Computed values

PBEsol+DMFT predicts that D019 WCo$_3$ (space group #194) has a coefficient of the T-linear term in the electronic heat capacity of 18.080 mJ/(mol K²). r2SCAN gives AuSn with silver occupying 3 out of 10 gold sites a volume change relative to the constituent elements of 2.44 %, an enthalpy of formation from the elements of -0.140 eV/atom and an E$_{hull}$ (compound itself excluded from the hull) of 0.015 eV/atom. PBEsol+DMFT gives FeNi3Al4 (space group P4/mmm) a coefficient of the T-linear term in the electronic heat capacity of 13.088 mJ/(mol K²). PBEsol+DMFT predicts that HfTaV$_2$S$_8$ (space group #10) has a coefficient of the T-linear term in the electronic heat capacity of 57.88 mJ/(mol K²). r2SCAN gives La2Rh6Sb (space group C2/m) an E$_{hull}$ of 37 meV per atom, an E$_{coh}$ of 5.39 eV atom⁻¹, a total DOS at the Fermi energy of 0.91 per eV per atom, an unenhanced Sommerfeld coefficient γ of 19.26 mJ/(mol K²), a density ρ of 9.91 g/cm^3 and a ΔH$_f$ (incl. SOC) of -0.603 eV atom⁻¹. r2SCAN predicts that Ti$_3$Pd$_2$Al$_3$ (space group #47) has an E$_{hull}$ of 37 meV per atom, an E$_{coh}$ of 4.72 eV atom⁻¹, a total DOS at the Fermi energy of 0.54 per eV per atom, an unenhanced Sommerfeld coefficient γ of 10.08 mJ/(mol K²) and a density ρ of 5.87 g/cm^3. r2SCAN predicts that Nb$_4$Fe$_2$C (space group #227) has an E$_{hull}$ of 33 meV per atom, an E$_{coh}$ of 6.33 eV atom⁻¹, a total DOS at the Fermi energy of 0.63 per eV per atom, an unenhanced Sommerfeld coefficient γ of 10.36 mJ/(mol K²) and a density ρ of 8.09 g/cm^3. r2SCAN+rVV10 predicts that Ac$_4$RhPtBr$_2$ (space group #10) has an E$_{hull}$ of 0.0 meV per atom, an E$_{coh}$ of 5.18 eV atom⁻¹, a total DOS at the Fermi energy of 0.52 per eV per atom, an unenhanced Sommerfeld coefficient γ of 9.76 mJ/(mol K²), a density ρ of 8.45 g/cm^3 and a ΔH$_f$ (incl. SOC) of -1.374 eV atom⁻¹. r2SCAN predicts that La$_2$Pd$_3$AuGe$_4$ (space group #115) has an E$_{hull}$ of 3 meV per atom, an E$_{coh}$ of 4.74 eV atom⁻¹, a total DOS at the Fermi energy of 0.42 per eV per atom, an unenhanced Sommerfeld coefficient γ of 10.0 mJ/(mol K²), a density ρ of 9.10 g/cm^3 and a ΔH$_f$ (incl. SOC) of -0.839 eV atom⁻¹. r2SCAN predicts that WCr$_5$ (space group #65) has an E$_{hull}$ of 101 meV per atom, an E$_{coh}$ of 4.13 eV atom⁻¹, a total DOS at the Fermi energy of 0.18 per eV per atom, an unenhanced Sommerfeld coefficient γ of 2.52 mJ/(mol K²), a density ρ of 9.27 g/cm^3 and a ΔH$_f$ (incl. SOC) of 0.105 eV atom⁻¹. r2SCAN predicts that LaMnCuGe$_2$ (space group #119) has an E$_{hull}$ of 20 meV per atom, an E$_{coh}$ of 4.37 eV atom⁻¹, a total DOS at the Fermi energy of 0.39 per eV per atom, an unenhanced Sommerfeld coefficient γ of 4.60 mJ/(mol K²) and a density ρ of 7.06 g/cm^3. r2SCAN predicts that bilayer ruthenate Ca$_3$Ru$_2$O$_7$ has an E$_{hull}$ of 8 meV per atom, an E$_{coh}$ of 5.49 eV atom⁻¹, a total DOS at the Fermi energy of 0.30 per eV per atom, an unenhanced Sommerfeld coefficient γ of 8.5 mJ/(mol K²) and a density ρ of 4.97 g/cm^3. r2SCAN predicts that YMgRh$_2$ (space group #225) has an E$_{hull}$ of 0.0 meV per atom, an E$_{coh}$ of 4.88 eV atom⁻¹, a total DOS at the Fermi energy of 0.43 per eV per atom, an unenhanced Sommerfeld coefficient γ of 4.00 mJ/(mol K²) and a density ρ of 7.62 g/cm^3. r2SCAN gives BaNi$_4$Ga$_6$ (space group #187) an E$_{hull}$ of 114 meV per atom, an E$_{coh}$ of 3.77 eV atom⁻¹, a total DOS at the Fermi energy of 0.35 per eV per atom, an unenhanced Sommerfeld coefficient γ of 9.2 mJ/(mol K²) and a density ρ of 7.62 g/cm^3. r2SCAN, harmonic, at constant volume predicts that MnFe$_8$ (space group #148) has an isochoric heat capacity at 298 K from r2SCAN harmonic lattice dynamics of 207.0 J/(mol K). r2SCAN gives SrPdVO$_5$ (space group #2) a molar heat capacity at constant volume at 50 K of 28.0 J/(mol K), a molar heat capacity at constant volume at 100 K of 72.8 J/(mol K), a molar heat capacity at constant volume at 200 K of 125.6 J/(mol K), a molar heat capacity at constant volume at 298 K of 152.8 J/(mol K), a molar heat capacity at constant volume at 600 K of 184.0 J/(mol K) and a molar heat capacity at constant volume at 1000 K of 193.6 J/(mol K).